1. hexagonal Al$_3$Cu$_2$Gd [P6/mmm, no. 191]: DFT (PBEsol) (remark: another spin order may be lower) total magnetic moment per formula unit 7.02 μB
2. monoclinic HgS$_4$Sb$_2$ [C2/m, no. 12]: r2SCAN+rVV10 total magnetic moment per formula unit 0.00 μB
3. rhombohedral Al$_9$Mg$_2$Nb$_2$Sc$_2$Zr$_4$ [R$\bar{3}$m, no. 166]: DFT (r2SCAN) total magnetic moment per formula unit 0.00 μB
4. Ti2Mn2VFeAl2 [P-4m2]: DFT (r2SCAN) (remark: doubtful; another spin order may be lower) total magnetic moment per formula unit 7.94 μB